HfMgSr2S5 (Cmc21)
functional: DFT (r2SCAN)
dNN(Mg–S): 2.37 Å
dNN(Hf–S): 2.48 Å
dNN(Sr–S): 2.92 Å

SnRh4Mg3 (P4/mmm)
functional: DFT (r2SCAN)
dNN(Mg–Rh): 2.70 Å
dNN(Rh–Sn): 2.70 Å

Mn2Rb3F7 (I4/mmm)
functional: r2SCAN+U
dNN(Mn–F): 2.10 Å
dNN(Rb–F): 2.78 Å

AuCs4Br2Cl (P2/m)
functional: r2SCAN+rVV10
dNN(Cs–Cl): 3.50 Å
dNN(Cs–Au): 3.55 Å
dNN(Cs–Br): 3.57 Å

Zn4Au3Ag (R-3m)
functional: DFT (r2SCAN)
dNN(Au–Zn): 2.68 Å
dNN(Ag–Zn): 2.74 Å

Cu2Pd3B (Cmmm)
functional: DFT (r2SCAN)
dNN(Pd–B): 2.11 Å
minimum Cu–Cu interatomic distance: 2.48 Å

InAl3As4 (P-43m)
functional: DFT (r2SCAN)
dNN(Al–As): 2.47 Å
dNN(In–As): 2.61 Å

Pd3S2 (R32)
functional: DFT (r2SCAN)
dNN(Pd–S): 2.43 Å

WTaTlO6 (Ima2)
functional: DFT (r2SCAN)
dNN(W–O): 1.76 Å
dNN(Ta–O): 1.93 Å
dNN(Tl–O): 2.77 Å

CrTlK2Br6 (P21/c)
functional: r2SCAN+U+rVV10
dNN(Cr–Br): 2.52 Å
dNN(Tl–Br): 3.17 Å
dNN(K–Br): 3.23 Å

Ti2C (dititanium carbide) (P-3m1)
functional: DFT (r2SCAN)
dNN(Ti–C): 2.11 Å

Ba5PdN (C2/c)
functional: DFT (r2SCAN)
dNN(Ba–N): 2.48 Å
dNN(Ba–Pd): 3.15 Å

TcLiNaO4 (Cmcm)
functional: DFT (r2SCAN)
dNN(Tc–O): 1.75 Å
dNN(Li–O): 1.95 Å
dNN(Na–O): 2.38 Å

Ag2Na2KBr5 (C2/m)
functional: r2SCAN+rVV10
dNN(Ag–Br): 2.84 Å
dNN(Na–Br): 2.91 Å
dNN(K–Br): 3.12 Å

Al5V4Ti (P4/mmm)
functional: DFT (r2SCAN)
minimum Al–Al interatomic distance: 2.71 Å
minimum Ti–Ti interatomic distance: 2.71 Å
minimum V–V interatomic distance: 2.71 Å

Ag5BiTe6 (C2/m)
functional: r2SCAN+rVV10
dNN(Ag–Te): 2.85 Å
dNN(Bi–Te): 3.07 Å